Calculations on the cubic CdS(110)/CaPtO₃(110) heterointerface with r2SCAN+rVV10 with HSE06 band edges yield a valence band offset ΔEv (positive if lower in CaPtO₃) of -0.843 eV and a conduction band offset ΔEc (positive if lower in CaPtO₃) of -1.84 eV.
Calculations on the BaMg₂As₂(101̄1)/TiO₂(100) [P4₂/mnm] heterointerface with r2SCAN+rVV10 with HSE06 band edges yield a valence band offset ΔEv (positive if lower in TiO₂) of 2.72 eV and a conduction band offset ΔEc (positive if lower in TiO₂) of 0.92 eV.
Calculations on the AlInN₂(010) [wurtzite (10-10)]/AlGaN₂(100) [wurtzite (11-20)] heterointerface with r2SCAN+rVV10 with HSE06 band edges yield a valence band offset ΔEv (positive if lower in AlGaN₂) of 0.681 eV and a conduction band offset ΔEc (positive if lower in AlGaN₂) of -1.19 eV.
Calculations on the InTaO₄(010)/cubic C(100) heterointerface with r2SCAN+rVV10 with HSE06 band edges yield a valence band offset ΔEv (positive if lower in C) of -2.94 eV and a conduction band offset ΔEc (positive if lower in C) of -2.88 eV.
With HSE06, we obtain for the ZnGeP₂(101)/CuInS₂(101) heterointerface, fit 2 (remark: this method missed its lab check) a valence band offset ΔEv (positive if lower in CuInS₂) of 0.16 eV and a conduction band offset ΔEc (positive if lower in CuInS₂) of 0.84 eV.
With r2SCAN+rVV10 with HSE06 band edges, we obtain for the Ba₂NF(0001)/Nd₂O₃(0001) heterointerface (remark: 4f levels left out) a valence band offset ΔEv (positive if lower in Nd₂O₃) of 3.05 eV and a conduction band offset ΔEc (positive if lower in Nd₂O₃) of -0.382 eV.
Calculations on the cubic GaN(100)/ScAlN₂(010) [wurtzite (10-10)] heterointerface with r2SCAN+rVV10 with HSE06 band edges yield a valence band offset ΔEv (positive if lower in ScAlN₂) of 0.751 eV and a conduction band offset ΔEc (positive if lower in ScAlN₂) of -0.455 eV.
Calculations on Fm-3m PbS(100) on P63/mmc MoTe2(0001) with r2SCAN+rVV10 with HSE06 band edges yield a valence band offset ΔEv (positive if lower in MoTe₂) of 0.549 eV.
Calculations on the CdSnP₂(110)/InGaP₂(112) [zincblende (110)] heterointerface, fit 3 with HSE06 (remark: not checked against measurements) yield a valence band offset ΔEv (positive if lower in InGaP₂) of 0.06 eV and a conduction band offset ΔEc (positive if lower in InGaP₂) of -0.53 eV.
With r2SCAN+rVV10 with HSE06 band edges, we obtain for the BaSe₃(100)/SrNiF₆(101̄0) heterointerface a valence band offset ΔEv (positive if lower in SrNiF₆) of 2.80 eV and a conduction band offset ΔEc (positive if lower in SrNiF₆) of 0.82 eV.
With r2SCAN+rVV10 with HSE06 band edges, we obtain for the Nd₂O₂Se(0001)/GdVO₄(110) heterointerface (remark: 4f levels left out) a valence band offset ΔEv (positive if lower in GdVO₄) of 3.04 eV and a conduction band offset ΔEc (positive if lower in GdVO₄) of 1.56 eV.
Calculations on the CdZnTe₂(100) [zincblende (110)]/ZnSe(110) heterointerface with r2SCAN+rVV10 with HSE06 band edges yield a valence band offset ΔEv (positive if lower in ZnSe) of 0.636 eV and a conduction band offset ΔEc (positive if lower in ZnSe) of -0.176 eV.